| Compound | Symmetry | System | Theory | Result |
|---|---|---|---|---|
| CoMnV4O12 | P1 | - | r2SCAN+U | 44 component of the elastic stiffness tensor in Voigt notation 26.2 GPa; 55 component of the elastic stiffness tensor in Voigt notation 30.3 GPa; 66 component of the elastic stiffness tensor in Voigt notation 30.7 GPa; 14 component of the elastic stiffness tensor in Voigt notation 0.9 GPa; 15 component of the elastic stiffness tensor in Voigt notation -1.9 GPa; 16 component of the elastic stiffness tensor in Voigt notation -0.5 GPa |
| Ca5Pd2In(001) surface | I4/mcm | terminated by a half layer of In over 2 Ca | DFT-r2SCAN | electron work function 3.59 eV |
| RbC4N5 | P21/c | vacancy on the C sublattice (V_C), 4e (0.45, 0.74, 0.65) | r2SCAN with HSE06 band edges | charge-state transition level (+/0) referenced to the VBM 0.95 eV; charge-state transition level (+/0) under the CBM 4.04 eV; charge-state transition level (0/-) referenced to the VBM 4.05 eV; charge-state transition level (0/-) under the CBM 0.94 eV |
| NiAs-type IrSb | - | - | DFT-PBEsol | net spin moment 0.00 μB per atom |